Calculated properties

With r²SCAN+rVV10 with HSE06 band edges, we obtain for a vacancy on the S sublattice in Sc₂TeS₂ [Immm, #71] (in the growth that favours it most) (remark: further charges may be stable) a midgap formation energy of 1.98 eV.